| compound | space group | case | functional | result |
|---|---|---|---|---|
| orthorhombic La₃Sb₂O | Pnma, orthorhombic | - | r²SCAN+rVV10 | magnetisation 0.016 T; spin polarisation at Fermi level 2 % |
| rhombohedral Al₁₂NiCu | R3̄, rhombohedral | -1.5% uniaxial strain along [11-20] | BEEF-vdW | density of states within about 0.4 eV of the Fermi level 0.393 states/eV per atom |
| orthorhombic PtSmGe₂ | Immm, orthorhombic | - | r²SCAN | mean Bader basin volume (Sm) 18.5 Å³; mean Bader basin volume (Pt) 22.9 Å³; mean Bader basin volume (Ge) 18.9 Å³ |
| tetragonal Sn₂InCa₃ | P4/mmm, tetragonal | - | r²SCAN | mean Bader charge (Ca) 1.33 e; mean Bader charge (In) -1.17 e; mean Bader charge (Sn) -1.41 e |
| Na2Pu2O7 | P21/m | - | r²SCAN+U | volume 14.2 Å³/atom |
| rhombohedral WTl₃F₇ | R3m, rhombohedral | - | r²SCAN+U shifted to the HSE06 gap | calculated onset above band gap 0.87 eV; onset of direct absorption at 10 per μm 3.77 eV; direct absorption at 589 nm 0.64 per μm; efficiency of an ideal solar cell 0.5 μm thick by direct absorption 9.2 % |
| YTiIr2Ga | I-4m2 | - | r²SCAN | states at Fermi level with spin-orbit coupling 0.59 per eV per atom |
| triclinic C₂₀H₃₄N₄O₁₈U₂ | P1̄, triclinic | - | r²SCAN+rVV10 | energy above hull 159 meV/atom; cohesive energy 4.81 eV/atom; density 2.58 g/cm³; formation energy with spin-orbit coupling -0.756 eV/atom |